DFT results

YAu₂Si₂ (I4/mmm)
functional: DFT (PBEsol)
E_form: -0.65 eV/atom

Zr₂ZnAl₃ (R3̄m)
functional: r2SCAN meta-GGA
r2SCAN electron-phonon resistivity at 300 K in the lowest-resistivity direction: 21.39 μΩ-cm

Ca₃SnGe₂Te₆ (Pm)
functional: rev-vdW-DF2
density: 5.19 g/cm^3
decomposition energy ΔE_d (compound minus competing phases): 28 meV atom⁻¹

BaCd₂Sb₂ (P3̄m1)
functional: r2SCAN meta-GGA
magnetic moment: 0.00 μ_B/atom

CdGeCS (Pmm2)
functional: DFT (PBEsol)
B_0: 99 GPa

BeH₂P₂O₅ (I2₁3)
functional: r2SCAN+rVV10
magnetic moment: 0.00 μ_B/atom

Sc2BN (Cmcm)
functional: DFT (PBEsol)
constant-volume pressure rise per kelvin at 300 K from DFT-PBEsol: 3.53 MPa/K

Sn₂SiSF₆ (P1)
functional: r2SCAN+rVV10
magnetic moment: 0.00 μ_B/atom

PbI2 (Pa-3)
functional: HSE06 hybrid DFT
computed smallest valence-to-conduction band separation at the same k-point: 2.86 eV
expt.: PbI2 (P-3m1): band gap = 2.6 eV (300 K)

LiTlGe2O6 (P-31c)
functional: r2SCAN meta-GGA
density: 7.30 g/cm^3
decomposition energy ΔE_d (compound minus competing phases): 22 meV atom⁻¹
cohesive energy: 4.48 eV/atom

Zn₆SSe₄Te (P3m1), neutral Zn self-interstitial, 36 atoms per supercell
functional: DFT (PBEsol)
maximum displacement of a host atom from its unrelaxed position: 0.158 Å

Fe3Rh (Fm-3m), double counting: fixed, kelvin: 1200
functional: PBEsol+DMFT at 1200 K with a fixed double counting, paramagnetic
DMFT-calculated electronic gap of the paramagnet: 0.0 eV
largest long-lived local moment of the paramagnet along a single axis from dynamical mean-field theory: 2.5 Bohr magnetons
maximum root-mean-square z component of the instantaneous local moment in DMFT: 2.73 Bohr magnetons

KSnP (P6₃/mmc)
functional: DFT-LDA
computed VBM–CBM gap: 0.00 eV

MgTe (Fm-3m)
functional: r2SCAN+rVV10
E_form: -0.99 eV/atom
expt.: MgTe (wurtzite (B4), P63mc): formation enthalpy = -208 kJ/mol (298 K)

VP₂O₇ (P2₁)
functional: DFT (PBE)
magnetic moment: 0.10 μ_B/atom

thallium(I) orthovanadate (I4̄3m)
functional: r2SCAN+rVV10
density: 8.15 g/cm^3
cohesive energy: 4.54 eV/atom

Be3ZnTe4 (P-43m)
functional: DFT (PBEsol)
S-wave velocity of the polycrystalline material: 2.565 km s⁻¹
Debye temperature from elastic wave velocities: 295.8 K

KSbF6 (Ccce)
functional: r2SCAN meta-GGA
average volume per atom: 16.6 Å³ per atom

selenium disulphide (R3̄m)
functional: HSE06 hybrid DFT
computed VBM–CBM gap: 1.05 eV

KAu₂CrF₆ (P3̄1m)
functional: r2SCAN+U
density: 4.80 g/cm^3
decomposition energy ΔE_d (compound minus competing phases): 321 meV atom⁻¹

Ce2PtIn8 (P4/mmm)
functional: r2SCAN meta-GGA
elastic shear modulus: 38.1 GPa
E-modulus: 96 GPa

Ca3(BO3)2 (R-3c)
functional: r2SCAN meta-GGA
density: 3.12 g/cm^3
decomposition energy ΔE_d (compound minus competing phases): -52 meV atom⁻¹
cohesive energy: 6.39 eV/atom
expt.: density = 3.11 g/cm³ (takedaite, calculated from cell, X-ray)

ordered Sc₀.₇₅Al₀.₂₅N (P3m1), in the Ga₃AlN₄ lattice
functional: GW (G0W0@PBE)
computed lowest direct bandgap: 4.255 eV

BaHgO2 (P21212)
functional: DFT (PBEsol)
remark: without LO-TO splitting
top zone-centre optical mode: 580 1/cm